First-principles data

DFT (r2SCAN) predicts that SmPd2Si (Pnma) has a single-crystal elastic constant C44 of 38.9 GPa, a single-crystal elastic constant C55 of 59.7 GPa and a single-crystal elastic constant C66 of 41.5 GPa.